First-principles data

Formula	Symmetry	Method	Electronic permittivity behind the polarons
zinc blende MgSe	-	perturbation theory for the dielectric response (r2SCAN)	4.24
cadmium indium selenide CdIn₂Se₄	I-42m	perturbation theory for the dielectric response (r2SCAN)	6.81
GaTeCl	Pnnm	perturbation theory for the dielectric response (r2SCAN)	5.59
Mg₃SbBr₃	Pm-3m	perturbation theory for the dielectric response (r2SCAN)	5.17